Task: estimate the r2SCAN+rVV10 result for cubic Fe (100)/cubic CdTe (100) (remark: this method failed a lab check: work of separation).
Answer: work of separation per unit area 1.72 J/m2

Q: What does r²SCAN give for Ca3In2Sn [Cmmm]?
A: The E_form is -0.62 eV/atom.

Q: What does r2SCAN+rVV10 give for C13H12F3N5 [P-1]?
A: The distance to the convex hull is 320 meV atom⁻¹, the cohesive energy Ec is 4.90 eV/atom and the theoretical density is 1.56 g/cm3.

Task: estimate the r²SCAN result for LiEuBO3 [C2/m, No. 12].
Answer: saturation magnetisation μ_0M_s 1.25 T and degree of spin polarisation at the Fermi energy 100 %